DFT results

- orthorhombic Li2AgTaSe2S2 in #42: HSE06 cell volume (Z = 4) 768.2 Å³
- zinc-blende ZnS: r2SCAN+D4 volume of the conventional unit cell 154.8 Å³, number of atoms in the cell 8, volume per atom 19.35 Å³